Computed values

Electron transport in spinel magnesium orthogermanate was studied in HSE06 + SOC, where its Seebeck coefficient S at T = 600 K and doping concentration 1e+18 cm⁻³ equals -447 μV K⁻¹, its Seebeck coefficient S at T = 600 K and doping concentration 1e+19 cm⁻³ equals -254 μV K⁻¹ and its Seebeck coefficient S at T = 600 K and doping concentration 1e+20 cm⁻³ equals -94 μV K⁻¹.
Within r2SCAN+rVV10, KTcCl5 in P-1 is found to have a cell volume per atom of 25 Å3/atom.
Within r2SCAN+D3(BJ), Ag6AsPS6 in R3 (pressure: 0.5 GPa) is found to have a calculated bandgap energy of 1.2 eV.
CdHgZn2S4 in R3m (ε_[11-20] = -3%, uniaxial) was studied in DD-r2SCANH, where its calculated bandgap energy equals 1.9 eV.
F on S's site in CuGaOS in P21/c (in the growth that favours it most) was studied in r2SCAN with HSE06 band edges, where its E_f(q = +1, EF = E_VBM) equals 0.48 eV and its E_f(q = -1, EF = E_VBM) equals 2.51 eV.
Within r2SCAN, Sc3Ni2CuZn3 in P-62m is found to have a formation energy of -0.4 eV per atom.
Within r2SCAN+rVV10, NH4AsO2 in P21/c is found to have a me* of 1.20 m₀.
Within r2SCAN+rVV10, C16H12CuN8 in C2/c is found to have an average QTAIM atomic volume of Cu of 9.3 Å^3, an average QTAIM atomic volume of C of 9.7 Å^3, an average QTAIM atomic volume of N of 17.2 Å^3 and an average QTAIM atomic volume of H of 6.1 Å^3.